- PdB2S4O16 (space group P-1): r²SCAN+rVV10 S_vib at 50 K 37 J/(mol K), S_vib at 100 K 99 J/(mol K), S_vib at 200 K 223 J/(mol K), S_vib at 298 K 338 J/(mol K), S_vib at 600 K 621 J/(mol K), S_vib at 1000 K 879 J/(mol K)
- FeCoCaF₆ (space group P4₂nm, No. 102): r²SCAN+U S_vib at 50 K 17.1 J/(mol K), S_vib at 100 K 63.0 J/(mol K), S_vib at 200 K 155.7 J/(mol K), S_vib at 298 K 228.6 J/(mol K), S_vib at 600 K 373.5 J/(mol K), S_vib at 1000 K 485.1 J/(mol K)
- Fe₆O₇F₅ (space group C2, No. 5): r²SCAN+U S_vib at 50 K 14 J/(mol K), S_vib at 100 K 70 J/(mol K), S_vib at 200 K 216 J/(mol K), S_vib at 298 K 344 J/(mol K), S_vib at 600 K 617 J/(mol K), S_vib at 1000 K 837 J/(mol K)
- ZrSc₂MnS₆ (space group R3, No. 146): r2SCAN meta-GGA S_vib at 50 K 21 J/(mol K), S_vib at 100 K 82 J/(mol K), S_vib at 200 K 200 J/(mol K), S_vib at 298 K 287 J/(mol K), S_vib at 600 K 453 J/(mol K), S_vib at 1000 K 578 J/(mol K)